When zinc-blende SiC (+2% uniaxial strain along [110]) is calculated with GFN1-xTB (tight binding), the directionally averaged hole effective mass (harmonic mean) is 0.731 m0, the total energy per atom referenced to zero strain is 4.825 meV atom⁻¹ and the applied uniaxial stress (σ > 0 for tension) is 6.834 GPa. In the lab, unstrained SiC (3C, F-43m) shows a hole mass of 0.45 m_e.